Calculated properties

formula  symmetry  method  M_tot [μB per formula unit]
tetragonal F3ORe  P4_2/mnm, No. 136  r2SCAN+rVV10  0.00